Calculated properties

crystal	symmetry	case	theory	remark	result	experiment
AuIn2 intermetallic	Fm-3m, #225	-	HSE	-	formation energy -0.27 eV per atom	formation enthalpy = -0.26 eV/atom (298.15 K)
Hf3Co2IrGa3 intermetallic	P-62m, #189	-	r²SCAN	-	quadrupole coupling size (Co) 85.7 MHz; highest NQR line (Co) 18.4 MHz; field gradient Vzz (Ga) 5.69 ×10²¹ V/m²; field gradient's asymmetry (Ga) 0.04; quadrupole coupling size (Ga) 23.5 MHz; highest NQR line (Ga) 11.8 MHz	-
calcium thallium telluride (CaTl2Te4)	Cccm, #66	-	HSE	-	theoretical band gap 0.50 eV	-
cubic Rb2Se(111) grown on orthorhombic BaPdS2(110)	-	-	r2SCAN+rVV10 with HSE06 band edges	-	valence offset (film less substrate) -0.06 eV; conduction offset (film less substrate) 1.37 eV	-
FeB4/Si(111) interface	-	-	r²SCAN	-	interface energy 1.19 J/m²	-
Mo2Ru3Co2	P3m1	Ni substituting for Co (site 4 of 4), 8.33% Ni	r2SCAN+rVV10	-	density of states within about 0.4 eV of the Fermi level 0.935 states/eV per atom; spin polarisation near the Fermi level -19.32 %; net spin moment of the cell 19.49 μB; largest spin moment on one atom 2.004 μB	-
sodium thallium chloride (NaTl4Cl5)	C2/m, #12	-	r2SCAN+rVV10	-	volume 29.6 Å³ per atom	-
Ba4Y2Cu5PdO14	Pmmm	-	HSE	-	theoretical band gap 0.00 eV	-
strontium lanthanum selenide (SrLaSe2)	R-3m, #166	-	r2SCAN+rVV10	-	mean Bader basin volume (Sr) 19.2 Å³; mean Bader basin volume (La) 23.8 Å³; mean Bader basin volume (Se) 36.5 Å³	-
calcium molybdenum nitride (CaMoN3)	C2/m, #12	free holes	r2SCAN + spin-orbit coupling	The undoped crystal's own electrons and holes change the coefficient by 10 μV/K or more up to 10¹⁹ per cm³ at 900 K, and the second set's often at heavier doping and lower temperature too. Those values hang on the gap, and on giving electrons and holes the same relaxation time. r2SCAN usually makes a gap too narrow. HSE06 gives these bands a gap of 1.73 eV	Seebeck coefficient at 600 K (doping 1e+18 per cm³) 811 μV/K; Seebeck coefficient at 600 K (doping 1e+19 per cm³) 614 μV/K; Seebeck coefficient at 600 K (doping 1e+20 per cm³) 415 μV/K; Seebeck coefficient at 600 K (doping 1e+21 per cm³) 212 μV/K	-
NbFeRh2 intermetallic	P4/mmm, #123	-	r²SCAN	-	volume 14.2 Å³ per atom	-
YPtSn2 intermetallic	Cmcm, #63	-	r²SCAN	-	formation energy -0.74 eV per atom	-
RuCu2Al3 intermetallic	P4/mmm, #123	-	PET-OMat-S (machine-learned potential)	-	elastic constant C44 94.67 GPa; Poisson's ratio (Hill average) 0.278; longitudinal speed of sound in a polycrystal 6.077 km/s; transverse speed of sound in a polycrystal 3.371 km/s; elastic Debye temperature 470.5 K	-
yttrium platinum telluride (Y6PtTe2)	P-62m, #189	-	r2SCAN+rVV10	metallic, and in good metals electrons carry most of the heat	bulk over shear modulus 2.03; longitudinal sound speed 4.03 km/s; transverse sound speed 2.20 km/s; mean sound speed 2.45 km/s; Debye temperature 244 K; minimum lattice thermal conductivity 0.52 W/(m K)	-
cubic perovskite TlMnCl3	-	-	r2SCAN+U+rVV10	-	mean electron effective mass 0.44 electron masses	-
2H-TaSe2	P63/mmc, #194	-	r2SCAN+rVV10	-	gap slope with pressure -39.8 meV/GPa; theoretical gap slope with log volume 1.46 eV; theoretical least direct gap slope with log volume 1.25 eV; log moment slope with log volume 0.46; hydrostatic bulk modulus 36.8 GPa	TaSe2 (phase not stated): bulk modulus = 44 GPa
palladium indium fluoride (Pd2InF8)	C2/m, #12	-0.5% uniaxial strain along [010]	DFT-LDA	-	density of states within about 0.4 eV of the Fermi level 0.259 states/eV per atom; energy relative to the unstrained cell 0.083 meV/atom; uniaxial stress, positive in tension -0.503 GPa	-
Nb8Rh23Bi	P4/mmm	-	r²SCAN	-	bulk modulus 259 GPa	-
europium hafnium sulfide (EuHfS3)	Pnma, #62	-	r²SCAN	-	rms displacement at 298 K (Eu, a) 0.091 Å; rms displacement at 298 K (Eu, b) 0.113 Å; rms displacement at 298 K (Eu, c) 0.115 Å; rms displacement at 298 K (Hf, a) 0.078 Å; rms displacement at 298 K (Hf, b) 0.078 Å; rms displacement at 298 K (Hf, c) 0.084 Å	-
Ca2CuGeSi2	Fmmm, #69	-	r²SCAN	-	resistivity times mean free path along worst axis 101 ×10⁻¹⁶ Ω m²	-
Y3Mg3PtCuAg	P-6, #174	-	r²SCAN	-	wavelength (dip in reflectance) 560 nm; reflectance (dip in reflectance) 59 %	-
TbSnO3Cl	C2/m	-	r2SCANh	4f levels left out	theoretical band gap 4.93 eV	-
CsGdSiS4	P212121, #19	-	r2SCAN+rVV10	-	theoretical least direct gap 3.04 eV	-
CaIrSiO6	P-31c, #163	193Ir Mössbauer spectrum	r²SCAN	-	isomer shift against Ir metal (Ir) 0.77 mm/s	-
manganese chromium nitride (MnCrN2)	I-42d, #122	-	r²SCAN	-	sunlight absorbed by an opaque piece 52 %; daylight through a 10 nm film 23 %; width of hyperbolic range 0.00 eV; mean interband ε2 from 800 to 2500 nm 20	-
BiSb3Se6	P21/m, #11	antimony-site vacancy (VSb), site 2e at 0.59 0.25 0.64	HSE	-	transition level above valence band (+1/-3) 0.29 eV; transition level below conduction band (+1/-3) 0.53 eV	-
calcium actinium hydride (CaAc2H8)	Immm, #71	-	r2SCAN shifted to the HSE06 gap	-	theoretical onset above band gap 1.08 eV; onset of direct absorption at 10 per μm 3.76 eV; direct absorption at 589 nm 0.00 per μm; efficiency of an ideal solar cell 0.5 μm thick by direct absorption 0.9 %	-
Sr(NO3)2	Pa-3	-	r²SCAN	-	energy above hull 0.0 meV/atom; cohesive energy 4.33 eV/atom; density 3.00 g/cm³	density = 2.99 g/cm³ (288 to 298 K)
calcium mercury zinc oxide (Ca14HgZnO16)	P4/mmm, #123	-	HSE	-	volume 13.6 Å³ per atom	-
wurtzite ZnSe	P63mc, #186	free holes	r2SCAN + spin-orbit coupling	-	highest power factor over relaxation time (300 K) 5.6 ×10¹⁰ W/(m K² s); highest power factor over relaxation time (600 K) 18 ×10¹⁰ W/(m K² s); highest power factor over relaxation time (900 K) 38 ×10¹⁰ W/(m K² s)	-
strontium manganese iridium silicide (SrMnIrSi2)	I-4m2, #119	-	r²SCAN	-	net magnetic moment 0.54 μB per atom	-
Cr2Co	Fd-3m	-	GGA-PBEsol	-	volume 11.1 Å³ per atom	-